{"formula": "W3Ga", "sg": "#223", "xc": "r2SCAN", "ν_VRH": 0.275, "longitudinal sound velocity vl (polycrystalline) [km s⁻¹]": 5.289, "speed of sound (shear waves, polycrystal) [km s⁻¹]": 2.946, "ΘD (elastic) [K]": 392.9}
{"formula": "IrCuIn2", "sg": "#47", "xc": "PBEsol", "ν_VRH": 0.367, "longitudinal sound velocity vl (polycrystalline) [km s⁻¹]": 4.050, "speed of sound (shear waves, polycrystal) [km s⁻¹]": 1.854, "ΘD (elastic) [K]": 244.2}
{"formula": "Ba2ZrNbO6", "sg": "#225", "xc": "PBEsol", "ν_VRH": 0.274, "longitudinal sound velocity vl (polycrystalline) [km s⁻¹]": 6.736, "speed of sound (shear waves, polycrystal) [km s⁻¹]": 3.756, "ΘD (elastic) [K]": 516.1}
{"formula": "TiAuGa", "sg": "#216", "xc": "LDA", "ν_VRH": 0.338, "longitudinal sound velocity vl (polycrystalline) [km s⁻¹]": 4.692, "speed of sound (shear waves, polycrystal) [km s⁻¹]": 2.321, "ΘD (elastic) [K]": 297.2}
{"formula": "Hf2ZrVN4", "sg": "#47", "xc": "PBEsol", "ν_VRH": 0.260, "longitudinal sound velocity vl (polycrystalline) [km s⁻¹]": 6.816, "speed of sound (shear waves, polycrystal) [km s⁻¹]": 3.883, "ΘD (elastic) [K]": 581.0}
{"formula": "WNi2", "sg": "Immm", "xc": "PBEsol", "ν_VRH": 0.318, "longitudinal sound velocity vl (polycrystalline) [km s⁻¹]": 5.585, "speed of sound (shear waves, polycrystal) [km s⁻¹]": 2.882, "ΘD (elastic) [K]": 419.6}
{"formula": "GdCoGe3", "sg": "#65", "xc": "r2SCAN", "ν_VRH": 0.250, "longitudinal sound velocity vl (polycrystalline) [km s⁻¹]": 4.898, "speed of sound (shear waves, polycrystal) [km s⁻¹]": 2.828, "ΘD (elastic) [K]": 356.0}
{"formula": "AlVO4", "sg": "F-43m", "xc": "PBEsol", "ν_VRH": 0.393, "longitudinal sound velocity vl (polycrystalline) [km s⁻¹]": 8.289, "speed of sound (shear waves, polycrystal) [km s⁻¹]": 3.483, "ΘD (elastic) [K]": 423.7}
{"formula": "lead sulfide (PbS)", "sg": "#139", "xc": "rev-vdW-DF2", "remark": "doubtful: two programs disagree under rev-vdW-DF2", "ν_VRH": 0.265, "experiment": "PbS (galena, Fm-3m): Poisson's ratio 0.28 (isotropic mean value for mineral)"}
{"formula": "Rb2HfBr6", "sg": "Fm-3m", "xc": "PBEsol", "ν_VRH": 0.273, "longitudinal sound velocity vl (polycrystalline) [km s⁻¹]": 2.152, "speed of sound (shear waves, polycrystal) [km s⁻¹]": 1.202, "ΘD (elastic) [K]": 124.2}